DFT results

crystal  space group  functional  theoretical least direct gap with spin-orbit coupling [eV]  experimental value
BiBr₆Rb₂Tl  P2₁/c  r2SCAN+rVV10  1.50  -
La₂O₁₀Te₂W  C2/c  r²SCAN  3.90  -
Tl2ThF6  P-62m  r²SCAN  3.99  -
Li₂PbS₂Se₂Si  C2  r²SCAN  1.56  -
BrClCsCu₂I  P2₁/m  r2SCAN+rVV10  2.36  -
Mg2SnSiP4  I-4  r²SCAN  1.96  -
AuC₃NH₅Cl  P2₁/m  r2SCAN+rVV10  3.63  -
C₂₄H₂₂Cu₂I₂N₄  P1̄  r2SCAN+rVV10  2.20  -
BiBr₄Se₂  P1̄  r2SCAN+rVV10  0.83  -
MoSeTe₃W  P6̄m2  r2SCAN+rVV10  0.18  -
PbTe  P6₃/mmc  r2SCAN+rVV10  0.33  PbTe (rocksalt, Fm-3m): smallest direct gap 0.32 eV (300 K, direct)
Ba₂Cs₃PaS₆  C2/m  r2SCAN+rVV10  2.21  -